MACE-MPA-0 (machine-learned potential) gives Sr4MgO5 [No. 139] a VRH shear modulus G of 59.19 GPa, a polycrystalline Young's modulus (Hill) of 144.0 GPa, a C11 of 161.7 GPa, a C12 of 50.46 GPa, a C13 of 45.08 GPa and a C33 of 158.5 GPa.

SevenNet-l3i5 (machine-learned potential) predicts that MgCuP [P63mc] has a VRH shear modulus G of 31.37 GPa, a polycrystalline Young's modulus (Hill) of 84.27 GPa, a C11 of 167.6 GPa, a C12 of 106.3 GPa, a C13 of 64.50 GPa and a C33 of 84.34 GPa.

PET-OMat-S (machine-learned potential) gives La3YCo2In2 [No. 8] a VRH shear modulus G of 20.19 GPa, a polycrystalline Young's modulus (Hill) of 52.70 GPa, a maximum phonon frequency at Γ (simulation cell) of 156.9 cm^-1, a ΔH_mix relative to La2CoIn (Cmcm) and Y2CoIn (Cmcm) of 4.263 meV per atom, a Voigt-Reuss-Hill Poisson ratio ν_VRH of 0.305 and a longitudinal wave velocity of the polycrystalline aggregate of 3.292 km s⁻¹.

MACE-MPA-0 (machine-learned potential) gives MoCoPt6 [No. 123] (remark: not the ground state) a VRH shear modulus G of 98.87 GPa, a polycrystalline Young's modulus (Hill) of 263.2 GPa, a maximum phonon frequency at Γ (simulation cell) of 181.7 cm^-1, a Voigt-Reuss-Hill Poisson ratio ν_VRH of 0.331, a longitudinal wave velocity of the polycrystalline aggregate of 4.636 km s⁻¹ and a shear sound speed (polycrystalline) of 2.331 km s⁻¹.

DFT-PBEsol predicts that HfCr2SiC4 [P3m1] has a VRH shear modulus G of 41.40 GPa, a polycrystalline Young's modulus (Hill) of 116.2 GPa, a C11 of 313.2 GPa, a C12 of 179.8 GPa, a C13 of 131.7 GPa and a C33 of 292.6 GPa.

PET-OMAD-S (machine-learned potential) predicts that BaScAuTe3 [No. 11] has a VRH shear modulus G of 18.28 GPa, a polycrystalline Young's modulus (Hill) of 47.61 GPa, a Voigt-Reuss-Hill Poisson ratio ν_VRH of 0.302, a longitudinal wave velocity of the polycrystalline aggregate of 3.015 km s⁻¹, a shear sound speed (polycrystalline) of 1.605 km s⁻¹ and a Debye temperature (elastic) of 172.4 K.

PET-OMAD-S (machine-learned potential) predicts that IrRhAgGa [F-43m] has a VRH shear modulus G of 51.60 GPa, a polycrystalline Young's modulus (Hill) of 143.0 GPa, a C11 of 245.8 GPa, a C12 of 191.1 GPa, a C44 of 78.81 GPa and a Voigt-Reuss-Hill Poisson ratio ν_VRH of 0.386.

PET-OMat-S (machine-learned potential) predicts that Hf8AlPb3 [No. 89] has a VRH shear modulus G of 63.97 GPa, a polycrystalline Young's modulus (Hill) of 156.9 GPa, a maximum phonon frequency at Γ (simulation cell) of 313.9 cm^-1, a ΔH_mix relative to Hf2Pb (I4/mcm) and Hf2Al (I4/mcm) of -28.71 meV per atom, a Voigt-Reuss-Hill Poisson ratio ν_VRH of 0.226 and a longitudinal wave velocity of the polycrystalline aggregate of 3.787 km s⁻¹.

PET-OMat-S (machine-learned potential) gives NaYCo4O8 [No. 216] a VRH shear modulus G of 28.83 GPa, a polycrystalline Young's modulus (Hill) of 81.55 GPa, a C11 of 173.1 GPa, a C12 of 151.9 GPa, a C44 of 54.75 GPa and a Voigt-Reuss-Hill Poisson ratio ν_VRH of 0.414.

PET-MAD-S 1.6 (machine-learned potential) predicts that Lu4Sb2BiAs [No. 166] ((1+1) SL) has a VRH shear modulus G of 42.81 GPa, a polycrystalline Young's modulus (Hill) of 105.5 GPa, a C11 of 122.4 GPa, a C12 of 31.85 GPa, a C13 of 45.19 GPa and a C33 of 103.4 GPa.

SevenNet-0 (machine-learned potential) predicts that hcp Co [P63/mmc] has a VRH shear modulus G of 65.33 GPa, a polycrystalline Young's modulus (Hill) of 152.8 GPa, a C11 of 162.0 GPa, a C12 of 62.40 GPa, a C13 of 8.82 GPa and a C33 of 209.1 GPa. When Co (P63/mmc) is measured, the shear modulus is 76.5 GPa, the Young's modulus is 206 GPa (hcp), the C11 is 307 GPa (hexagonal, single crystal, 298 K, adiabatic), the C12 is 165 GPa (hcp, single crystal, 298 K, adiabatic), the C13 is 102.7 GPa (hexagonal, single crystal, adiabatic) and the C33 is 358.1 GPa (hcp, single crystal, 298 K, adiabatic).

DFT-PBEsol gives KLaO2 [No. 194] (under an applied pressure of 10 GPa) a VRH shear modulus G of 45.32 GPa, a polycrystalline Young's modulus (Hill) of 120.0 GPa, a C11 of 210.4 GPa, a C12 of 101.0 GPa and a C13 of 72.89 GPa.

SevenNet-0 (machine-learned potential) predicts that ordered ZrTe0.75Se0.25 [No. 6] has a VRH shear modulus G of 35.50 GPa, a polycrystalline Young's modulus (Hill) of 94.10 GPa, a maximum phonon frequency at Γ (simulation cell) of 191.6 cm^-1, a Voigt-Reuss-Hill Poisson ratio ν_VRH of 0.326, a longitudinal wave velocity of the polycrystalline aggregate of 4.391 km s⁻¹ and a shear sound speed (polycrystalline) of 2.233 km s⁻¹.

Stillinger-Weber (force field) gives Cd4HgZnS6 [No. 156] a VRH shear modulus G of 37.61 GPa, a polycrystalline Young's modulus (Hill) of 95.41 GPa, a C11 of 122.5 GPa, a C12 of 43.28 GPa, a C13 of 39.93 GPa and a C33 of 126.5 GPa.

PET-OMat-S (machine-learned potential) gives Zr2Co2Pd [No. 71] a VRH shear modulus G of 33.67 GPa, a polycrystalline Young's modulus (Hill) of 94.16 GPa, a maximum phonon frequency at Γ (simulation cell) of 275.1 cm^-1, a Voigt-Reuss-Hill Poisson ratio ν_VRH of 0.399, a longitudinal wave velocity of the polycrystalline aggregate of 4.876 km s⁻¹ and a shear sound speed (polycrystalline) of 2.002 km s⁻¹.